formula  space group  theory  unit cell volume (10 atoms) [Å³]
SrCu2In2  I4/mmm  HSEsol  217.1